Calculated properties

Crystal & Theory & Volume of the unit cell [Å³] & Number of atoms in the cell & Volume per atom [Å³] \\
\hline
B1 CaS & optB88-vdW & 182.5 & 8 & 22.81 \\